Calculated properties

compound & symmetry & case & theory & remark & adsorption energy ΔE_ads of H₂O dissociated into neighboring fragments, calculated with r2SCAN [eV] \\
\hline
FeNi3Si8 & Pm-3m & (111) surface & DFT (r2SCAN) & on (111), O next to Si, H to Ni and Si & -0.86 \\
Sc₆Rh₈Hg₃ & No. 123 & (001) surface & DFT (r2SCAN) & on (001), O next to Hg, H to Rh & 1.14 \\